cubic perovskite rubidium tantalate was studied in GGA-PBE, where its density equals 7.77 g/cm³, its energy above competing phases equals 62 meV/atom and its cohesive energy equals 6.21 eV/atom.